Compound & Space group & System & Theory & Remark & Result \\
\hline
HfSiO4 & - & Au migration by the interstitial mechanism, zircon-type, charge -1 & RPA+ on r2SCAN's orbitals & this method missed its lab check & ΔE$_m$ ([0 0 1] direction) 0.43 eV \\
AgGa & Pmmn & - & r2SCAN & - & interband contribution to ε$_2$ at 3 eV 12; interband contribution to ε$_2$ at 5 eV 3.3 \\
VRhSn & F$\bar{4}$3m & - & r2SCAN & - & computed min. direct gap 1.076 eV \\
W$_4$MoO$_{12}$ & P1 & - & r2SCAN+U & - & hole effective mass at 2° from [110] 1.0 mₑ; hole effective mass at 26° from [1$\bar{1}$0] 11 mₑ; hole effective mass at 10° from [1$\bar{1}$$\bar{1}$] 31 mₑ \\
LiCuHPS$_4$ & P1 & - & SG4 & - & compression modulus 30 GPa \\
RbErMgCl$_6$ & P$\bar{3}$1c & - & r2SCAN+rVV10 & - & CBM effective mass 3.20 mₑ \\
Ta5MoN6 & P-6 & - & PET-OMAD-S (machine-learned potential) & - & lowest optical-branch frequency at the BZ center (negative for an imaginary mode) 150.9 1/cm \\
Cu$_2$P$_3$O$_9$ & Cmcm & - & HSE06 & - & computed E$_g$ 0.10 eV \\
Sr$_2$MoO$_5$ & P1 & - & r2SCAN & - & shortest Mo–O bond length 1.76 angstrom; shortest Sr–O bond length 2.30 angstrom \\
Pt$_6$Zn$_5$In & Immm & - & r2SCAN & - & density of states at the Fermi energy 0.19 per eV per atom \\
Na$_2$Ta$_2$Se$_3$S & P3m1 & - & MGGAC & - & hole conductivity effective mass (directional harmonic mean) 0.636 mₑ \\
TmPtGa & Pnma & - & r2SCAN & - & unscreened plasma energy of the conduction electrons 4.40 eV; unscreened plasma energy (minimum over polarisation directions) 3.56 eV; lowest plasmon energy 14.76 eV; plasmonic quality factor −ε$_1$/ε$_2$ at 633 nm 0.12; fraction of incident sunlight absorbed by an opaque specimen 41 %; T$_{lum}$ (film thickness 10 nm) 37 % \\
Rb$_2$YUTe$_4$ & P2/m & - & r2SCAN+rVV10 & - & largest on-site spin moment (sphere-integrated) 2.82 Bohr magnetons \\
Ca3GaN3 & Cmcm & at 300 K & r2SCAN & - & phonon thermal conductivity in the a direction inside one 100 nm grain 3.6 W m-1 K-1; κ$_L$ along b in a single 100 nm grain 3.5 W m-1 K-1; lattice thermal conductivity κ$_L$ of an individual 100 nm crystallite along the c axis 4.2 W m-1 K-1 \\
BBO & R3c & - & r2SCAN & - & max. polar LO freq. 1548 1/cm \\
BaRhSb & P2$_1$3 & - & r2SCAN+rVV10 & - & computed band gap with SOC 0.00 eV \\
Zr3NiRh2Al3 & P-62m & - & r2SCAN & - & unscreened plasma energy of the conduction electrons 3.33 eV; unscreened plasma energy (minimum over polarisation directions) 1.85 eV; lowest plasmon energy 16.61 eV; fraction of incident sunlight absorbed by an opaque specimen 42 %; T$_{lum}$ (film thickness 10 nm) 16 %; spectral width of the hyperbolic regime 0.00 eV \\
glassy As$_{0.28}$Se$_{0.28}$Ge$_{0.26}$Te$_{0.18}$ & - & - & r2SCAN with HSE06's shift & a learned potential made the glass & refractive index at 1550 nm 3.404 \\
Ti$_2$Ni$_9$Ru & P4/mmm & - & r2SCAN + spin-orbit coupling & - & m$_{orb}$(Ti) for M ∥ c -0.003 Bohr magnetons; orbital moment of Ti for a-axis magnetisation -0.002 Bohr magnetons \\
Y$_5$Co$_2$ & C2/c & - & r2SCAN & metallic, and in good metals electrons carry most of the heat & K/G 2.41; speed of longitudinal sound waves 3.73 km s⁻¹; shear-wave speed c$_s$ 1.93 km s⁻¹; average acoustic velocity 2.16 km s⁻¹; Θ$_D$ 218 K; minimum lattice thermal conductivity 0.49 W m-1 K-1 \\
Li2AgUSe4 & P2/m & - & r2SCAN & - & average Bader volume of Li 4.0 Å³; average Bader volume of Ag 18.9 Å³; average Bader volume of U 19.9 Å³; average Bader volume of Se 32.5 Å³ \\
BaP & Pbca & - & r2SCAN+rVV10 & - & E$_{form}$ -1.23 eV per atom \\
cubic Ir (111)/cubic Ta (110), fit 2 & - & - & r2SCAN+rVV10 & - & separation work 6.42 J m-2; shortest interatomic distance across the interface 2.50 angstrom; work function difference (Ir minus Ta) 0.658 eV \\
tetragonal ZnSnAs$_2$ (100) on a tetragonal InGaAs$_2$ (001) [zincblende (100)] substrate, fit 3 & - & - & r2SCAN+rVV10 with dielectric-dependent hybrid r2SCAN band edges & not checked against measurements & hole barrier from ZnSnAs$_2$ into InGaAs$_2$ 0.05 eV; electron barrier from InGaAs$_2$ into ZnSnAs$_2$ 0.09 eV \\